First-principles data

[MACE-MPA-0 (machine-learned potential)] YRhAuIn (Pmmm) (remark: doubtful: it relaxed to a cell whose proportions differ from the given one's by over 8%): shear modulus (VRH average) = 31.11 GPa, Hill Young's modulus EH = 83.80 GPa, Hill-averaged Poisson ratio = 0.347, aggregate compressional wave velocity VP = 3.558 km/s, transverse sound velocity vt of the polycrystalline aggregate = 1.724 km/s, elastic-constant Debye temperature TD = 212.6 K
[DFT-PBEsol] MoCoRh5Pb (Pmmm): bulk modulus = 245 GPa
[DFT-r2SCAN] Ti6AlBi2 (P-62m): stiffness matrix element C11 = 185 GPa, stiffness matrix element C12 = 81.4 GPa, stiffness matrix element C13 = 66.2 GPa, stiffness matrix element C33 = 157 GPa, stiffness matrix element C44 = 59.5 GPa
[r²SCAN+rVV10 with HSE06 band edges] Pmmn TaNi3(010) on F-43m CuI(110) (remark: this method failed a lab check: a barrier's change between two metals on one substrate): n-SBH = 1.43 eV, p-SBH = 1.13 eV
[r²SCAN+rVV10] C16H12Cl2CoN8 (P-1): average Bader volume per Co atom = 8.9 Å3, average Bader volume per C atom = 9.4 Å3, average Bader volume per N atom = 16.5 Å3, average Bader volume per H atom = 6.0 Å3, average Bader volume per Cl atom = 29.9 Å3
[r²SCAN+rVV10] Pm-3m NbIr3(111) on P63mc AlN(11-20): minimum atom–atom distance between film and substrate = 2.06 Å, interface dipole Δ = 1.01 eV
[PET-OMat-S (machine-learned potential)] MgZnSi2As4 (Pc): bulk modulus = 61 GPa
[DFT-r2SCAN] Sc2S3 (R-3), (10-11) surface, ending in half a plane of Sc over S and S, from the bulk band edges: surface ionization potential (IP) = 5.9 eV